According to PET-OMAD-S (machine-learned potential), NaCl-type ZrS has a volume of the unit cell of 137.7 Å³ and a number of formula units Z of 4.